{"formula": "C12H22Cl2CoN2O12", "sg": "P-1, No. 2", "xc": "r2SCAN+U+rVV10", "magnetic moment per atom [μB/atom]": 0.06}
{"formula": "Sc2Mn2Si2C", "sg": "I4/mmm, No. 139", "xc": "r2SCAN", "magnetic moment per atom [μB/atom]": 0.00}
{"formula": "MnFeGa2Rh4O12", "sg": "P1, No. 1", "xc": "r2SCAN+U", "remark": "the magnetic order is undecided", "magnetic moment per atom [μB/atom]": 0.05}
{"formula": "trieuropium tetrasulfide", "sg": "I-43d, No. 220", "xc": "HSE06+D3", "magnetic moment per atom [μB/atom]": 2.71}
{"formula": "alpha-VTeO4", "sg": "P21/c", "xc": "r2SCAN+U+rVV10", "magnetic moment per atom [μB/atom]": 0.17}
{"formula": "CrHfCN", "sg": "I-4m2, No. 119", "case": "periodic 1/1 multilayer", "xc": "HSEsol", "magnetic moment per atom [μB/atom]": 0.68}
{"formula": "NiPd2", "sg": "I4/mmm, No. 139", "xc": "r2SCAN", "magnetic moment per atom [μB/atom]": 0.54}
{"formula": "Ca4Pb2Bi", "sg": "I-42d, No. 122", "xc": "PBEsol", "magnetic moment per atom [μB/atom]": 0.00}
{"formula": "Ti6AlC4", "sg": "Cmcm, No. 63", "xc": "r2SCAN", "magnetic moment per atom [μB/atom]": 0.00}
{"formula": "Co6ZnGaGe4", "sg": "P6/mmm, No. 191", "xc": "HSE12s", "remark": "doubtful: the cell isn't fully relaxed", "magnetic moment per atom [μB/atom]": 0.96}
{"formula": "TiZn4", "sg": "R-3m, No. 166", "xc": "r2SCAN", "magnetic moment per atom [μB/atom]": 0.00}
{"formula": "VPdPt2", "sg": "I4/mmm, No. 139", "xc": "r2SCAN", "magnetic moment per atom [μB/atom]": 0.00}
{"formula": "wadeite (K2ZrSi3O9)", "xc": "HSE06", "magnetic moment per atom [μB/atom]": 0.00}
{"formula": "TaMnNi14", "sg": "P4/mmm", "xc": "r2SCAN", "magnetic moment per atom [μB/atom]": 0.69}
{"formula": "FePdSnGeS4", "sg": "Pc, No. 7", "xc": "r2SCAN+rVV10", "magnetic moment per atom [μB/atom]": 0.00}
{"formula": "Cs2GeTe4", "sg": "Pnma", "xc": "r2SCAN", "magnetic moment per atom [μB/atom]": 0.00}
{"formula": "Ta2V4Ga3N3", "sg": "C2/c, No. 15", "xc": "r2SCAN", "magnetic moment per atom [μB/atom]": 0.00}
{"formula": "Y3In2Ga2", "sg": "C2/m, No. 12", "xc": "r2SCAN", "magnetic moment per atom [μB/atom]": 0.07}
{"formula": "Ti3CrN4", "sg": "Pm-3m", "xc": "WC", "magnetic moment per atom [μB/atom]": 0.29}
{"formula": "BaPtH6", "sg": "R-3m", "xc": "r2SCAN", "magnetic moment per atom [μB/atom]": 0.00}
{"formula": "FrMn2F6", "sg": "Fd-3m, No. 227", "xc": "r2SCAN+U", "magnetic moment per atom [μB/atom]": 1.00}
{"formula": "InTiSe2", "sg": "R-3m", "xc": "r2SCAN", "magnetic moment per atom [μB/atom]": 0.05}
{"formula": "KGdCu2F8", "sg": "I422, No. 97", "xc": "r2SCAN", "magnetic moment per atom [μB/atom]": 0.00}
{"formula": "La6PtAs2", "sg": "P-62m, No. 189", "xc": "r2SCAN+rVV10", "magnetic moment per atom [μB/atom]": 0.06}
{"formula": "V4Pd5", "sg": "Immm, No. 71", "xc": "r2SCAN", "magnetic moment per atom [μB/atom]": 0.00}
{"formula": "Ba3Mn2ScO9", "sg": "P63/mmc", "xc": "r2SCAN+U", "magnetic moment per atom [μB/atom]": 0.47}
{"formula": "n = 3 Ruddlesden–Popper Sr4Ti3O10", "xc": "r2SCAN+U+rVV10", "magnetic moment per atom [μB/atom]": 0.00}
{"formula": "NaGaTe2", "sg": "P3m1, No. 156", "xc": "r2SCAN+rVV10", "magnetic moment per atom [μB/atom]": 0.00}
{"formula": "VNiAs", "sg": "P-62m", "xc": "r2SCAN", "magnetic moment per atom [μB/atom]": 0.00}
{"formula": "hcp gold", "xc": "r2SCAN", "magnetic moment per atom [μB/atom]": 0.00}
{"formula": "Na2PtPaO6", "sg": "R-3", "xc": "r2SCAN", "magnetic moment per atom [μB/atom]": 0.00}
{"formula": "NpPd2Si2", "sg": "I4/mmm, No. 139", "case": "(100)-oriented surface, 6.0 Å thick film", "xc": "r2SCAN", "remark": "not the ground state", "magnetic moment per atom [μB/atom]": 0.84}